DFT results

Q: What does DFT-r2SCAN give for Y5As4S (space group Immm)?
A: The DOS at EF is 0.18 per eV per atom.